Calculated properties

Formula, Symmetry, System, Method, Static dielectric constant, lab value
BeP2N4, R-3, -, r²SCAN, 8, -
ZnS, P3m1, +0.8% biaxial strain in the (0001) plane, GGA-PBEsol, 9, "ZnS (sphalerite, F-43m): static permittivity = 8.32 (single crystal, clamped (constant strain))"
Fr2K2Br3Cl, Pm, -, GGA-PBEsol, 6, -
WBi6O12, R-3, +3% shear strain between [1-100] and [11-20], r²SCAN, 51, -